Simulation summary

formula; space group; theory; result
CeRhSb; Pnma; r2SCAN meta-GGA; "plasma frequency 1.87 eV; rms Fermi velocity 1.80 ×10⁵ m/s; resistivity times mean free path 29.2 ×10⁻¹⁶ Ω m²; lowest plasma frequency 1.77 eV; highest plasma frequency 1.96 eV; resistivity times mean free path along best axis 28.4 ×10⁻¹⁶ Ω m²"
MgNi4Ag; F-43m; r2SCAN meta-GGA; "plasma frequency 4.46 eV; rms Fermi velocity 4.11 ×10⁵ m/s; resistivity times mean free path 11.0 ×10⁻¹⁶ Ω m²; spin polarisation of current 13 %"
Mg2RhBi5; Cmcm; r2SCAN+rVV10; "plasma frequency 3.30 eV; rms Fermi velocity 5.28 ×10⁵ m/s; resistivity times mean free path 25.3 ×10⁻¹⁶ Ω m²; lowest plasma frequency 2.74 eV; highest plasma frequency 3.69 eV; resistivity times mean free path along best axis 20.7 ×10⁻¹⁶ Ω m²"
MgHf2Zr2; C2/c; r2SCAN meta-GGA; "plasma frequency 2.23 eV; rms Fermi velocity 2.08 ×10⁵ m/s; resistivity times mean free path 22.3 ×10⁻¹⁶ Ω m²; lowest plasma frequency 2.12 eV; highest plasma frequency 2.39 eV; resistivity times mean free path along best axis 20.3 ×10⁻¹⁶ Ω m²"
Sc2Al3Si2; C2/m; r2SCAN meta-GGA; "plasma frequency 4.42 eV; rms Fermi velocity 6.66 ×10⁵ m/s; resistivity times mean free path 17.6 ×10⁻¹⁶ Ω m²; lowest plasma frequency 4.09 eV; highest plasma frequency 4.73 eV; resistivity times mean free path along best axis 16.2 ×10⁻¹⁶ Ω m²"
Ru3Al2Ge; Cmmm; r2SCAN meta-GGA; "plasma frequency 6.24 eV; rms Fermi velocity 5.65 ×10⁵ m/s; resistivity times mean free path 8.57 ×10⁻¹⁶ Ω m²; lowest plasma frequency 5.35 eV; highest plasma frequency 6.75 eV; resistivity times mean free path along best axis 7.34 ×10⁻¹⁶ Ω m²"
Ag3PbBr2F6; C2/m; r2SCAN meta-GGA; "plasma frequency 1.25 eV; rms Fermi velocity 1.77 ×10⁵ m/s; resistivity times mean free path 58.1 ×10⁻¹⁶ Ω m²; lowest plasma frequency 0.85 eV; highest plasma frequency 1.61 eV; resistivity times mean free path along best axis 37.9 ×10⁻¹⁶ Ω m²"
Sc4CuC2S; P-6m2; r2SCAN meta-GGA; "plasma frequency 2.34 eV; rms Fermi velocity 2.89 ×10⁵ m/s; resistivity times mean free path 27.3 ×10⁻¹⁶ Ω m²; lowest plasma frequency 1.02 eV; highest plasma frequency 2.77 eV; resistivity times mean free path along best axis 19.8 ×10⁻¹⁶ Ω m²"
Eu5Si3O12F; P-1; r2SCAN meta-GGA; "plasma frequency 0.16 eV; rms Fermi velocity 0.09 ×10⁵ m/s; resistivity times mean free path 190 ×10⁻¹⁶ Ω m²; lowest plasma frequency 0.12 eV; highest plasma frequency 0.20 eV; resistivity times mean free path along best axis 130 ×10⁻¹⁶ Ω m²"
Cu11Sb3; Amm2; r2SCAN meta-GGA; "plasma frequency 4.59 eV; rms Fermi velocity 7.21 ×10⁵ m/s; resistivity times mean free path 17.8 ×10⁻¹⁶ Ω m²; lowest plasma frequency 3.64 eV; highest plasma frequency 5.69 eV; resistivity times mean free path along best axis 13.0 ×10⁻¹⁶ Ω m²"
CoRhSi; P4/nmm; r2SCAN meta-GGA; "plasma frequency 2.15 eV; rms Fermi velocity 2.46 ×10⁵ m/s; resistivity times mean free path 28.5 ×10⁻¹⁶ Ω m²; lowest plasma frequency 2.07 eV; highest plasma frequency 2.30 eV; resistivity times mean free path along best axis 23.9 ×10⁻¹⁶ Ω m²"
IrPdSb6; C2/m; r2SCAN+rVV10; "plasma frequency 2.26 eV; rms Fermi velocity 3.38 ×10⁵ m/s; resistivity times mean free path 35.6 ×10⁻¹⁶ Ω m²; lowest plasma frequency 2.08 eV; highest plasma frequency 2.41 eV; resistivity times mean free path along best axis 32.5 ×10⁻¹⁶ Ω m²"